We ran DFT-PBEsol on tetragonal NiRu2 (I4/mmm, #139) and found that its unit cell volume is 74.97 Å³ and its number of formula units Z is 2.

We ran DFT-PBE on cubic NiSi2 (nickel disilicide) (Fm-3m, #225) and found that its conventional cell volume (12 atoms) is 162.0 Å³ and its volume per atom is 13.50 Å³.

When orthorhombic ordered GaP0.875As0.125 (Fmm2, #42) is calculated with DFT-PBEsol, the unit cell volume is 1304 Å³ and the number of atoms in the cell is 64.

When triclinic CdH2S2 (P-1, #2) is calculated with r²SCAN+rVV10, the unit cell volume is 183.4 Å³ and the number of formula units Z is 2.

We ran DFT-r2SCAN on hexagonal MoRu3 (P63/mmc, #194) and found that its unit cell volume is 111.8 Å³ and its number of formula units Z is 2.

We ran DFT-r2SCAN on orthorhombic MoN3Rb3 (Cmcm, #63) and found that its unit cell volume (28 atoms) is 609.0 Å³ and its volume per atom is 21.75 Å³.

We ran DFT-r2SCAN on ScMgB (P-3m1) and found that its unit cell volume (6 atoms) is 100.1 Å³.

We ran DFT-PBEsol on tetragonal LaSbSc (P4/nmm, #129) and found that its conventional cell volume is 165.2 Å³ and its number of formula units Z is 2.

We ran HSE06+D3 on chalcopyrite silver aluminium telluride and found that its cell volume (Z = 4) is 467.4 Å³ and its volume per atom is 29.21 Å³.

When trigonal Ag2As2LaSr (P-3m1, #164) is calculated with optPBE-vdW, the volume of the conventional unit cell (6 atoms) is 150.5 Å³.

We ran DFT-r2SCAN on tetragonal Al2BaPt2 (I4/mmm, #139) and found that its unit cell volume (10 atoms) is 216.6 Å³.

When rhombohedral AlCrO2 (R-3m, #166) is calculated with DFT-r2SCAN, the unit cell volume (hexagonal axes, 12 atoms) is 124.6 Å³.

We ran DFT-r2SCAN on rhombohedral CdMg2O7Zn4 (R3m, #160) and found that its conventional cell volume (hexagonal axes) is 522.0 Å³, its number of formula units Z is 3 and its volume per atom is 12.43 Å³.

We ran PBE+U on orthorhombic Mn2NdO8Sr3 (Amm2, #38) and found that its cell volume V (Z = 2) is 378.3 Å³.

When orthorhombic ordered Si0.25Ge0.75C (Amm2, #38) is calculated with N12, the unit cell volume (16 atoms) is 188.8 Å³.

When wurtzite cadmium(II) sulfide (P63mc, #186) is calculated with rVV10, the unit cell volume is 104.6 Å³ and the number of atoms in the cell is 4.

When tetragonal AgSbO3 (silver antimonate) (P4/mbm, #127) is calculated with DFT (LDA), the unit cell volume (10 atoms) is 120.3 Å³ and the volume per atom is 12.03 Å³.

When trigonal AgCl6Cu3Na2 (P31m, #157) is calculated with PET-OMat-S (machine-learned potential), the unit cell volume is 283.9 Å³ and the number of formula units Z is 1.

We ran DFT-HSE06 on cubic Au3Ir (Pm-3m, #221) and found that its unit-cell volume is 66.13 Å³, its number of atoms in the cell is 4 and its volume per atom is 16.53 Å³.

When Ge2OF2 (C2/m) is calculated with vdW-DF-cx, the cell volume is 311.2 Å³ and the number of formula units Z is 4.

We ran DFT-PBE on body-centered cubic elemental silver and found that its unit-cell volume (2 atoms) is 35.97 Å³.

We ran DFT-PBEsol on rhombohedral CdInPSe (R3m, #160) and found that its unit cell volume (hexagonal axes, 12 atoms) is 320.0 Å³ and its volume per atom is 26.67 Å³.

We ran PET-OMat-S (machine-learned potential) on rhombohedral GePb4SeTe4 (R3m, #160) and found that its volume of the conventional unit cell (hexagonal axes, 30 atoms) is 995.4 Å³ and its volume per atom is 33.18 Å³.

When tetragonal GeIn4Sb2Te (I-42m, #121) is calculated with PET-MAD-S 1.6 (machine-learned potential), the unit cell volume (Z = 2) is 539.8 Å³.